First-principles data

When TiTaInC (P63mc) is calculated with r²SCAN, the volume of the unit cell is 121.2 Å³, the number of formula units Z is 2 and the volume per atom is 15.15 Å³.
When TaNi5 (P2/m) is calculated with r²SCAN, the volume of the unit cell is 68.93 Å³ and the number of atoms in the cell is 6.
When HfRuRh2In2 (Cmmm) is calculated with r²SCAN, the volume of the unit cell (Z = 2) is 198.2 Å³.
We ran SevenNet-l3i5+D3(BJ) (machine-learned potential) on ZrPt2S6 (C2/m) and found that its volume of the unit cell (18 atoms) is 340.7 Å³.
When Na2TiMoO6 (R-3) is calculated with HSE06, the volume of the unit cell (hexagonal axes, Z = 6) is 730.2 Å³.
When Cu6PtNi (P-6m2) is calculated with PBEsol, the volume of the unit cell is 94.29 Å³ and the number of formula units Z is 1.
When Y2PdGe (P21/m) is calculated with MACE-MPA-0 (machine-learned potential), the volume of the unit cell is 184.2 Å³ and the number of formula units Z is 2.
We ran SevenNet-0 (machine-learned potential) on Mg2CdS2Te (P3m1) and found that its volume of the unit cell (6 atoms) is 129.2 Å³.
We ran PET-OMat-S (machine-learned potential) on CuInBi (P63mc) and found that its volume of the unit cell is 148.5 Å³ and its number of atoms in the cell is 6.
We ran r²SCAN on BaAl3 (R-3m) and found that its volume of the unit cell (hexagonal axes) is 853.9 Å³ and its number of formula units Z is 9.
When Na2AlI3 (Immm) is calculated with AM05, the volume of the unit cell (Z = 2) is 416.5 Å³.
When In4PbGe3Te4 (Cm) is calculated with r2SCAN+rVV10, the volume of the unit cell is 785.8 Å³, the number of atoms in the cell is 24 and the volume per atom is 32.74 Å³.
We ran SevenNet-0 (machine-learned potential) on GaAsO4 (I41/amd) and found that its volume of the unit cell is 261.6 Å³ and its number of atoms in the cell is 24.
We ran HSE06 on SrCdSbH (P3m1) and found that its volume of the unit cell is 96.96 Å³ and its number of formula units Z is 1.
We ran r²SCAN on Mg5O3 (R3m) and found that its volume of the unit cell (hexagonal axes) is 887.0 Å³ and its number of atoms in the cell is 72.
We ran SevenNet-l3i5+D3(BJ) (machine-learned potential) on Al4TeSe2S (P3m1) and found that its volume of the unit cell is 207.7 Å³ and its number of formula units Z is 1.